crystal & symmetry & functional & formation energy [eV/atom] \\
\hline
Cs$_2$PRb & No. 225 & r²SCAN & -0.21 \\
CaGa$_4$Sr$_2$ & No. 71 & r²SCAN & -0.52 \\